Simulation summary

When conduction electrons in Zn2SnSiN4 [Pmn21, #31] is calculated with r²SCAN+SOC, the S at carrier concentration 1e+18 cm⁻³ and T = 900 K is -450 uV/K, the S at carrier concentration 1e+19 cm⁻³ and T = 900 K is -257 uV/K and the S at carrier concentration 1e+20 cm⁻³ and T = 900 K is -100 uV/K. We ran r²SCAN+SOC on mobile holes (h⁺) in Ca2Ti3O8 [C2/m, #12] and found that its S at carrier concentration 1e+18 cm⁻³ and T = 900 K is 839 uV/K, its S at carrier concentration 1e+19 cm⁻³ and T = 900 K is 640 uV/K, its S at carrier concentration 1e+20 cm⁻³ and T = 900 K is 442 uV/K and its S at carrier concentration 1e+21 cm⁻³ and T = 900 K is 245 uV/K. When mobile holes (h⁺) in AgMgF3 [R-3c, #167] is calculated with HSE06+SOC (remark: The holes are so heavy that they may hop rather than move in bands, which the calculation assumes), the S at carrier concentration 1e+18 cm⁻³ and T = 900 K is 949 uV/K, the S at carrier concentration 1e+19 cm⁻³ and T = 900 K is 751 uV/K, the S at carrier concentration 1e+20 cm⁻³ and T = 900 K is 552 uV/K and the S at carrier concentration 1e+21 cm⁻³ and T = 900 K is 354 uV/K. We ran HSE06+SOC on electrons in Sr7H12Cl2 [P-6] and found that its S at carrier concentration 1e+18 cm⁻³ and T = 900 K is -804 uV/K, its S at carrier concentration 1e+19 cm⁻³ and T = 900 K is -605 uV/K, its S at carrier concentration 1e+20 cm⁻³ and T = 900 K is -407 uV/K and its S at carrier concentration 1e+21 cm⁻³ and T = 900 K is -210 uV/K. When mobile holes (h⁺) in HfTi2Ni4As4 [Pm, #6] is calculated with r²SCAN+SOC (remark: The undoped crystal's own electrons and holes change the coefficient by 10 μV/K or more up to 10²⁰ per cm³ at 300 K, up to 10²¹ at 600 K and up to 10²¹ at 900 K, and the second set's often at heavier doping and lower temperature too. Those values, of which some even have their sign reversed, hang on the overlap, and on giving electrons and holes the same relaxation time. r2SCAN can close a real gap. HSE06 gives these bands no gap), the S at carrier concentration 1e+18 cm⁻³ and T = 900 K is -1 uV/K, the S at carrier concentration 1e+19 cm⁻³ and T = 900 K is -1 uV/K, the S at carrier concentration 1e+20 cm⁻³ and T = 900 K is 1 uV/K and the S at carrier concentration 1e+21 cm⁻³ and T = 900 K is 18 uV/K. When mobile holes (h⁺) in ordered ZnSe0.75S0.25 [R3m, #160] is calculated with r²SCAN+SOC, the S at carrier concentration 1e+18 cm⁻³ and T = 900 K is 642 uV/K and the S at carrier concentration 1e+19 cm⁻³ and T = 900 K is 445 uV/K. We ran r²SCAN+SOC on conduction electrons in anatase (TiO2) and found that its S at carrier concentration 1e+18 cm⁻³ and T = 900 K is -633 uV/K, its S at carrier concentration 1e+19 cm⁻³ and T = 900 K is -436 uV/K, its S at carrier concentration 1e+20 cm⁻³ and T = 900 K is -244 uV/K and its S at carrier concentration 1e+21 cm⁻³ and T = 900 K is -91 uV/K. When conduction electrons in HfZr2Pt4Sb4 [I-42m, #121] is calculated with HSE06+SOC, the S at carrier concentration 1e+18 cm⁻³ and T = 900 K is -573 uV/K, the S at carrier concentration 1e+19 cm⁻³ and T = 900 K is -384 uV/K, the S at carrier concentration 1e+20 cm⁻³ and T = 900 K is -222 uV/K and the S at carrier concentration 1e+21 cm⁻³ and T = 900 K is -124 uV/K. We ran HSE06+SOC on electrons in CaGe2O5 [P-1] and found that its S at carrier concentration 1e+18 cm⁻³ and T = 900 K is -504 uV/K, its S at carrier concentration 1e+19 cm⁻³ and T = 900 K is -309 uV/K and its S at carrier concentration 1e+20 cm⁻³ and T = 900 K is -133 uV/K. We ran HSE06+SOC on mobile holes (h⁺) in YInWO6 [P42nm, #102] and found that its S at carrier concentration 1e+18 cm⁻³ and T = 900 K is 746 uV/K, its S at carrier concentration 1e+19 cm⁻³ and T = 900 K is 547 uV/K, its S at carrier concentration 1e+20 cm⁻³ and T = 900 K is 351 uV/K and its S at carrier concentration 1e+21 cm⁻³ and T = 900 K is 167 uV/K. When mobile holes (h⁺) in ZnMoN2 [P63/mmc, #194] is calculated with HSE06+SOC, the S at carrier concentration 1e+18 cm⁻³ and T = 900 K is 456 uV/K, the S at carrier concentration 1e+19 cm⁻³ and T = 900 K is 393 uV/K, the S at carrier concentration 1e+20 cm⁻³ and T = 900 K is 207 uV/K and the S at carrier concentration 1e+21 cm⁻³ and T = 900 K is 64 uV/K. When holes in InAlSnF6 [Cm] is calculated with HSE06+SOC, the S at carrier concentration 1e+18 cm⁻³ and T = 900 K is 825 uV/K, the S at carrier concentration 1e+19 cm⁻³ and T = 900 K is 626 uV/K, the S at carrier concentration 1e+20 cm⁻³ and T = 900 K is 427 uV/K and the S at carrier concentration 1e+21 cm⁻³ and T = 900 K is 226 uV/K. When conduction electrons in TlP5 [Pmc21, #26] is calculated with r²SCAN+SOC, the S at carrier concentration 1e+18 cm⁻³ and T = 900 K is -685 uV/K, the S at carrier concentration 1e+19 cm⁻³ and T = 900 K is -493 uV/K, the S at carrier concentration 1e+20 cm⁻³ and T = 900 K is -298 uV/K and the S at carrier concentration 1e+21 cm⁻³ and T = 900 K is -114 uV/K. When electrons in Y2TiMoO8 [I-4] is calculated with HSE06+SOC, the S at carrier concentration 1e+18 cm⁻³ and T = 900 K is -791 uV/K, the S at carrier concentration 1e+19 cm⁻³ and T = 900 K is -592 uV/K, the S at carrier concentration 1e+20 cm⁻³ and T = 900 K is -394 uV/K and the S at carrier concentration 1e+21 cm⁻³ and T = 900 K is -196 uV/K. We ran r²SCAN+SOC on conduction electrons in CaCO3 [P321, #150] and found that its S at carrier concentration 1e+18 cm⁻³ and T = 900 K is -775 uV/K, its S at carrier concentration 1e+19 cm⁻³ and T = 900 K is -577 uV/K, its S at carrier concentration 1e+20 cm⁻³ and T = 900 K is -381 uV/K and its S at carrier concentration 1e+21 cm⁻³ and T = 900 K is -196 uV/K. When conduction electrons in Ca3MgO4 [Pmmm, #47] is calculated with HSE06+SOC, the S at carrier concentration 1e+18 cm⁻³ and T = 900 K is -658 uV/K, the S at carrier concentration 1e+19 cm⁻³ and T = 900 K is -461 uV/K, the S at carrier concentration 1e+20 cm⁻³ and T = 900 K is -272 uV/K and the S at carrier concentration 1e+21 cm⁻³ and T = 900 K is -121 uV/K.